DFT results

- NF3 (R3m), (21-31) surface: r2SCAN E_surf 0.02 J m⁻²
- Ca2Pd2Sn (C2/c), (010) surface: r2SCAN E_surf 0.91 J m⁻²
- Rb3Sc2Cl9 (R-3c), (11-20) surface, ending in Rb2Cl2 over RbCl: r2SCAN+rVV10 E_surf 0.20 J m⁻²
- Sc2Pd2Sn (P4/mbm), (100) face, 11.2 Å film: rev-vdW-DF2 (remark: doubtful: it includes the strain energy of another functional's geometry) E_surf 1.54 J m⁻²
- ScGa7N8 (Cm), (010) face: r2SCAN E_surf 2.40 J m⁻²
- Tl2ZnF4 (I4/mmm), (001) face, 6.9 Å film: HSE06 E_surf 0.05 J m⁻²
- CaCu9Sn4 (I4/mcm), (110) face: r2SCAN E_surf 1.08 J m⁻²
- Fe3Co (P4/mmm), (101) face: r2SCAN E_surf 2.82 J m⁻²
- TlTmSe2 (R-3m), (0001) face, a half-occupied layer of Tl termination above Se: r2SCAN+rVV10 E_surf 0.34 J m⁻²
- LaAlWO6 (P312), (11-20) face, 10.1 Å film: r2SCAN+D3(BJ) E_surf 1.32 J m⁻²
- CePdP (P6_3/mmc), (11-20) face, 4.1 Å film: PBEsol E_surf 1.46 J m⁻²
- Sc2MgN (P63/mmc), (10-12) surface: r2SCAN E_surf 1.27 J m⁻²
- NdBi3S6 (P21/m), (001) surface: r2SCAN+rVV10 E_surf 0.44 J m⁻²
- TlPSeS2 (Immm), (110) face: r2SCAN+rVV10 E_surf 0.19 J m⁻²
- Mg2NiSi (P6_3/mmc), (11-20) face, 10.2 Å film: PET-OMat-S (machine-learned potential) E_surf 1.12 J m⁻²
- Gd5Ge3C (P6_3/mcm), (0001) face: r2SCAN E_surf 0.95 J m⁻²
- Sc4Tc2AlSi (P4/mmm), (111) face: r2SCAN E_surf 1.89 J m⁻²
- Ca3GeO (Pnma), (001) face: r2SCAN E_surf 0.83 J m⁻²
- KTlBr4 (Pnna), (101) face, K termination above Br: r2SCAN+rVV10 E_surf 0.18 J m⁻²
- ScW2Re2C4 (P3m1), (0001) face: r2SCAN E_surf 3.41 J m⁻²
- HfPdGe (F-43m), (311) face: r2SCAN (remark: may be polar) E_surf 2.03 J m⁻²
- pyrochlore In2Ir2O7, (331) face: r2SCAN+rVV10 E_surf 1.92 J m⁻²
- CaCo2P2 (P4/nmm), (100) surface, 7.7 Å film: PBEsol E_surf 1.37 J m⁻²
- Cs2KSc(BO3)2 (P21), (201) surface: r2SCAN E_surf 0.42 J m⁻²
- scheelite-type CaZnF4, (001) face: r2SCAN E_surf 0.60 J m⁻²
- Pd4Hg5Sb (Cmmm), (110) face: r2SCAN E_surf 0.58 J m⁻²
- VFe3Si2 (P-3m1), (10-13) surface: r2SCAN E_surf 2.34 J m⁻²
- BiMo3Te3 (Imma), (001) face: r2SCAN+rVV10 E_surf 0.20 J m⁻²
- Mg2Pd6Pt (P4_2/mnm), (100) face: r2SCAN E_surf 1.58 J m⁻²
- Mg2TeS (I-42d), (001) face, a half-occupied layer of Mg termination above TeS: r2SCAN+rVV10 E_surf 0.79 J m⁻²
- Sc2Ni3Be (R-3m), (02-21) face, no spin: r2SCAN E_surf 1.98 J m⁻²
- CdI2-type MnI2, (10-13) face: r2SCAN+rVV10 E_surf 0.23 J m⁻²